Within PET-OMAD-S (machine-learned potential), SrAg2Zn2 (I4/mmm, tetragonal) is found to have a unit cell volume (Z = 2) of 208.2 Å³ and a volume per atom of 20.82 Å³.
In3GaAl4 (Pm, monoclinic) was studied in DFT-PBEsol, where its unit cell volume equals 161.1 Å³, its number of formula units Z equals 1 and its volume per atom equals 20.13 Å³.
Li2SrCaGa2N4 (P-1, triclinic) was studied in PBE0, where its conventional cell volume equals 247.2 Å³, its number of formula units Z equals 2 and its volume per atom equals 12.36 Å³.
Within DFT (LDA), PtAuAs2 (P-3m1, trigonal) is found to have a conventional cell volume of 75.00 Å³ and a number of formula units Z of 1.
AgMoF8 (P21, monoclinic) was studied in r2SCAN+U, where its unit-cell volume equals 332.6 Å³, its number of atoms in the cell equals 20 and its volume per atom equals 16.63 Å³.
Within MACE-MPA-0 (machine-learned potential), SrCdSn2O6 (R3, rhombohedral) is found to have a volume of the unit cell (hexagonal axes) of 430.8 Å³ and a number of atoms in the cell of 30.
Within PET-MAD-S 1.6 (machine-learned potential), Zn3Ag (P-6m2, hexagonal) is found to have a unit cell volume (4 atoms) of 60.02 Å³.
Within r2SCAN+rVV10, K6Hg3PbSn2 (Cmcm, orthorhombic) is found to have a volume of the unit cell of 1677 Å³ and a number of atoms in the cell of 48.
Within DFT-PBE, BaScInSi2 (Cmmm, orthorhombic) is found to have a cell volume of 504.4 Å³ and a number of atoms in the cell of 20.
Within r2SCAN+rVV10, LiTlSbBr6 (P312) is found to have a volume of the conventional unit cell (9 atoms) of 289.0 Å³.
Sr3CuAg (C2/m, monoclinic) was studied in DFT-r2SCAN, where its volume of the unit cell equals 724.6 Å³ and its number of atoms in the cell equals 20.
Within r2SCAN+SOC, Ca3Pd2Au (Cmmm) is found to have a unit cell volume (Z = 2) of 265.5 Å³.